RbWOBr4 (C2/m)
functional: r2SCAN+rVV10
barrier height for layer gliding: 4.46 meV Å⁻²
sliding energy barrier (higher value if there are two interlayer gaps): 4.46 meV Å⁻²

HfSe<sub>2</sub> (#166)
functional: r2SCAN+rVV10
barrier height for layer gliding: 2.48 meV Å⁻²
sliding energy barrier (higher value if there are two interlayer gaps): 2.48 meV Å⁻²